{"formula": "rutile vanadium dioxide", "sg": "P4_2/mnm, tetragonal", "xc": "GGA-PBE", "DOS within ~0.2 eV of EF [states/eV per atom]": 0.463, "near-EF spin polarization [%]": 98.11, "maximum atom-resolved spin moment [μB]": 1.213}